Calculated properties

## tetragonal Ag2FeCuAs2O8 in P-4, tetragonal
HSE06 results
remark: doubtful: it relaxed to a cell whose proportions differ from the given one's by over 8%; another spin order may be lower
total magnetic moment per formula unit: 5.00 μB

## chalcopyrite BeGeAs2
HSE06 results
net magnetic moment: 0.00 μB per formula unit